Compound	Symmetry	Method	Result
TiNb2Si2	P4/mbm	BLYP	volume of the conventional unit cell (Z = 2) 163.8 Å³; volume per atom 16.38 Å³
Cu3Ag3Sn2	Pm	DFT-PBEsol	cell volume 138.3 Å³; number of atoms in the cell 8
Ca2SO	Pmma	DFT-r2SCAN	volume of the conventional unit cell (8 atoms) 147.6 Å³
Cd2InAl3O8	R-3m	DFT-PBEsol	unit cell volume (hexagonal axes, 42 atoms) 471.8 Å³
Lu2Rh3Ge	R-3m	MACE-MPA-0 (machine-learned potential)	unit cell volume (hexagonal axes, 18 atoms) 314.1 Å³
L12 HfRh3	-	AM05	cell volume (Z = 1) 58.68 Å³; volume per atom 14.67 Å³
Sc4SiS4	Cc	DFT-PBEsol	unit cell volume 677.5 Å³; number of atoms in the cell 36
RuNbO4	I41md	DFT-r2SCAN	unit-cell volume 268.3 Å³; number of formula units Z 4; volume per atom 11.18 Å³
Fe2SnGe	Immm	DFT-PBEsol	unit cell volume (8 atoms) 105.8 Å³
La3RhSe2	I4/mmm	r2SCAN+SOC	unit cell volume 339.3 Å³; number of formula units Z 2
manganese hexafluorosilicate	R-3	DFT-r2SCAN	cell volume V (hexagonal axes) 285.8 Å³; number of formula units Z 3
rock-salt tantalum monocarbide	-	DFT (LDA)	volume of the unit cell (Z = 4) 85.99 Å³
MgSc2HfO6	R3	DFT-r2SCAN	cell volume V (hexagonal axes, Z = 3) 347.1 Å³
Sr3IrZn	Pmmn	DFT-r2SCAN	cell volume V 319.7 Å³; number of formula units Z 2; volume per atom 31.97 Å³
disilver trioxide	Fdd2	PET-MAD-S 1.6 (machine-learned potential)	volume of the unit cell (40 atoms) 495.2 Å³
Co3Cu	P4/mmm	mBEEF	unit cell volume (4 atoms) 44.57 Å³
LaYRhGe	Amm2	DFT-r2SCAN	conventional cell volume 191.8 Å³; number of atoms in the cell 8
K2ZnTe2	Ibam	DFT-r2SCAN	volume of the conventional unit cell (Z = 4) 714.0 Å³
Na3LiZn2H8	P-3m1	DFT-r2SCAN	unit cell volume 158.9 Å³; number of atoms in the cell 14
BaOs2B2	Fddd	DFT-r2SCAN	volume of the unit cell (Z = 8) 646.0 Å³
potassium lithium molybdate	Cc	DFT-r2SCAN	volume of the conventional unit cell 472.6 Å³; number of atoms in the cell 28; volume per atom 16.88 Å³
lithium niobate-type magnesium metatitanate	-	r2SCAN+rVV10	unit cell volume (hexagonal axes, 30 atoms) 303.6 Å³
LaInO	P4/nmm	DFT-r2SCAN	volume of the conventional unit cell (Z = 2) 143.4 Å³
ZrNb2Al4	I4/mmm	SG4	cell volume 242.2 Å³; number of formula units Z 2; volume per atom 17.30 Å³
Mg2Pd6B	Fm-3m	DFT-r2SCAN	volume of the unit cell (36 atoms) 522.7 Å³
Cd2Zn2STe2Se	Pm	r2SCAN+SOC	cell volume V (8 atoms) 222.0 Å³
Sn3CdO4	P4mm	r2SCAN+rVV10	unit cell volume (8 atoms) 138.4 Å³
C	Fd-3m	AIREBO (force field)	unit cell volume 44.99 Å³; number of atoms in the cell 8
MgPbSSe	P-6m2	DFT-PBEsol	unit cell volume 184.1 Å³; number of formula units Z 2
Pb21CoV7O32(PO4)6	R3	r2SCAN+rVV10	unit-cell volume (hexagonal axes, Z = 3) 3874 Å³
Ag2Se	Pn-3m	MACE-MPA-0 (machine-learned potential)	cell volume V 188.6 Å³; number of formula units Z 2
SiO2	R-3c	DFT-r2SCAN	conventional cell volume (hexagonal axes) 1261 Å³; number of formula units Z 36